Calculated properties

tetragonal ZrFeP (P4/nmm) was studied in r²SCAN, where its Neel temperature equals 1420 K, its mean field temperature equals 2260 K, its Curie Weiss temperature equals 2070 K, its magnon bandwidth equals 858 meV and its fastest magnon speed equals 29 km/s.
SrNi2(PO4)2 (R-3) was studied in r²SCAN+U, where its Neel temperature equals 13 K, its mean field temperature equals 23 K, its Curie Weiss temperature equals -22 K, its magnon bandwidth equals 6.0 meV and its fastest magnon speed equals 3.4 km/s.